First-principles data

[GFN1-xTB (tight binding)] ordered Al0.25Ga0.75As0.5P0.5 (No. 35): unit-cell volume (16 atoms) = 363.1 Å³
[r²SCAN] Y2AlGeSi (No. 44): cell volume = 208.7 Å³, number of formula units Z = 2
[OFR2] V2Al (I4/mmm): unit cell volume = 83.14 Å³, number of formula units Z = 2, volume per atom = 13.86 Å³
[rev-vdW-DF2] VHf2Se6 (No. 164): volume of the unit cell (Z = 1) = 208.4 Å³